Cs2TlAgBr6 [Fm-3m] by BLYP → unit cell volume (40 atoms) 1567 Å³
tetragonal MgTa₂Sn [P4/mmm] by r2SCAN → unit cell volume (Z = 1) 75.30 Å³
monoclinic BeSnF₄ [C2/c] by r2SCAN+rVV10 → unit cell volume (24 atoms) 320.9 Å³
Ti12Mo2FeNi [Cmmm] by PBEsol → unit cell volume (Z = 2) 488.5 Å³, volume per atom 15.27 Å³